First-principles data

[r²SCAN] hexagonal RhIrZn4Ge2 [P-6m2, No. 187]: average net Bader charge per Rh atom = -0.94 e, average net Bader charge per Ir atom = -1.29 e, average net Bader charge per Zn atom = 0.42 e, average net Bader charge per Ge atom = 0.27 e
[r²SCAN] orthorhombic Ca2Pd2Cd [Immm, No. 71]: average net Bader charge per Ca atom = 1.36 e, average net Bader charge per Pd atom = -1.21 e, average net Bader charge per Cd atom = -0.29 e
[r²SCAN] rhombohedral CsRhF6 [R-3, No. 148]: average net Bader charge per Cs atom = 0.97 e, average net Bader charge per Rh atom = 2.29 e, average net Bader charge per F atom = -0.54 e
[r2SCAN+rVV10] monoclinic Na2LaYTe4 [P2/m, No. 10]: average net Bader charge per Na atom = 0.86 e, average net Bader charge per La atom = 1.74 e, average net Bader charge per Y atom = 1.89 e, average net Bader charge per Te atom = -1.34 e
[r2SCAN+U] tetragonal SrCrO3 [P4/mmm, No. 123]: average net Bader charge per Sr atom = 1.63 e, average net Bader charge per Cr atom = 2.08 e, average net Bader charge per O atom = -1.23 e
[r²SCAN] orthorhombic HfTaGa [Fmmm, No. 69]: average net Bader charge per Hf atom = 1.12 e, average net Bader charge per Ta atom = 0.21 e, average net Bader charge per Ga atom = -1.33 e
[r²SCAN] orthorhombic Sm3Co2Ge3 [Cmcm, No. 63]: average net Bader charge per Sm atom = 1.43 e, average net Bader charge per Co atom = -0.45 e, average net Bader charge per Ge atom = -1.12 e
[r²SCAN] tetragonal TaCrP [P4/nmm, No. 129]: average net Bader charge per Ta atom = 1.17 e, average net Bader charge per Cr atom = 0.55 e, average net Bader charge per P atom = -1.72 e
[r²SCAN] trigonal FeRh2 [P-3m1, No. 164]: average net Bader charge per Fe atom = 0.55 e, average net Bader charge per Rh atom = -0.27 e
[r²SCAN] monoclinic Lu6Ge4O17 [P2/c, No. 13]: average net Bader charge per Lu atom = 2.25 e, average net Bader charge per Ge atom = 2.48 e, average net Bader charge per O atom = -1.38 e
[r²SCAN] Ga4SnS7 [Pc]: average net Bader charge per Ga atom = 1.31 e, average net Bader charge per Sn atom = 1.09 e, average net Bader charge per S atom = -0.90 e
[r²SCAN] Ta4BTe5 [C2/m]: average net Bader charge per Ta atom = 1.33 e, average net Bader charge per B atom = -1.86 e, average net Bader charge per Te atom = -0.69 e
[r2SCAN+rVV10] monoclinic NdSBr [P21/c, No. 14]: average net Bader charge per Nd atom = 2.00 e, average net Bader charge per S atom = -1.27 e, average net Bader charge per Br atom = -0.73 e
[r²SCAN] monoclinic CuAg8Ga2 [C2/m, No. 12]: average net Bader charge per Cu atom = 0.12 e, average net Bader charge per Ag atom = -0.08 e, average net Bader charge per Ga atom = 0.25 e
[r²SCAN] orthorhombic HfPt2Zn [Pmmn, No. 59]: average net Bader charge per Hf atom = 1.90 e, average net Bader charge per Pt atom = -1.13 e, average net Bader charge per Zn atom = 0.36 e
[r²SCAN] Pd6Pt2Cu [C2/m]: average net Bader charge per Pd atom = 0.00 e, average net Bader charge per Pt atom = -0.14 e, average net Bader charge per Cu atom = 0.30 e
[r²SCAN] rhombohedral Na4TlY3O8 [R-3m, No. 166]: average net Bader charge per Na atom = 0.87 e, average net Bader charge per Tl atom = 1.45 e, average net Bader charge per Y atom = 2.16 e, average net Bader charge per O atom = -1.43 e
[r²SCAN] Li4Sc3NpSe8 [R-3m]: average net Bader charge per Li atom = 0.91 e, average net Bader charge per Sc atom = 1.81 e, average net Bader charge per Np atom = 1.78 e, average net Bader charge per Se atom = -1.35 e
[r²SCAN] monoclinic Ti8CuSb2 [C2/m, No. 12]: average net Bader charge per Ti atom = 0.57 e, average net Bader charge per Cu atom = -1.28 e, average net Bader charge per Sb atom = -1.64 e
[r2SCAN+rVV10] orthorhombic CsCdAmTe3 [Cmcm, No. 63]: average net Bader charge per Cs atom = 0.78 e, average net Bader charge per Cd atom = 0.48 e, average net Bader charge per Am atom = 1.49 e, average net Bader charge per Te atom = -0.92 e
[r²SCAN] Ti4C2BiS [P-6m2]: average net Bader charge per Ti atom = 1.57 e, average net Bader charge per C atom = -2.09 e, average net Bader charge per Bi atom = -0.78 e, average net Bader charge per S atom = -1.30 e
[r²SCAN] orthorhombic TbNiAl4 [Cmcm, No. 63]: average net Bader charge per Tb atom = 1.35 e, average net Bader charge per Ni atom = -3.69 e, average net Bader charge per Al atom = 0.58 e
[r²SCAN] rhombohedral LaNi2Rh [R-3m, No. 166]: average net Bader charge per La atom = 1.31 e, average net Bader charge per Ni atom = -0.32 e, average net Bader charge per Rh atom = -0.66 e
[r²SCAN] monoclinic RhAu2In2Bi2 [C2/m, No. 12]: average net Bader charge per Rh atom = -0.62 e, average net Bader charge per Au atom = -0.71 e, average net Bader charge per In atom = 0.69 e, average net Bader charge per Bi atom = 0.33 e
[r2SCAN+U+rVV10] monoclinic FeF2·2H2O [C2/m, No. 12]: average net Bader charge per Fe atom = 1.59 e, average net Bader charge per O atom = -1.27 e, average net Bader charge per H atom = 0.65 e, average net Bader charge per F atom = -0.81 e
[r²SCAN] orthorhombic PdAu6In [Amm2, No. 38]: average net Bader charge per Pd atom = -0.06 e, average net Bader charge per Au atom = -0.14 e, average net Bader charge per In atom = 0.92 e
[r2SCAN+rVV10] Nb3InBi5 [P6/mmm]: average net Bader charge per Nb atom = 0.59 e, average net Bader charge per In atom = 0.38 e, average net Bader charge per Bi atom = -0.43 e
[r2SCAN+rVV10] rhombohedral Y4S3 [R-3m, No. 166]: average net Bader charge per Y atom = 1.32 e, average net Bader charge per S atom = -1.76 e
[r²SCAN] Mo3RuBe8 [P3m1]: average net Bader charge per Mo atom = -0.51 e, average net Bader charge per Ru atom = -2.03 e
[r2SCAN+rVV10] orthorhombic Ba3Bi5 [Fdd2, No. 43]: average net Bader charge per Ba atom = 1.26 e, average net Bader charge per Bi atom = -0.76 e
[r²SCAN] tetragonal Ca2ZnN2 [I4/mmm, No. 139]: average net Bader charge per Ca atom = 1.47 e, average net Bader charge per Zn atom = 0.56 e, average net Bader charge per N atom = -1.75 e
[r2SCAN+rVV10] monoclinic BaBiSb [P21/m, No. 11]: average net Bader charge per Ba atom = 1.25 e, average net Bader charge per Bi atom = -0.52 e, average net Bader charge per Sb atom = -0.73 e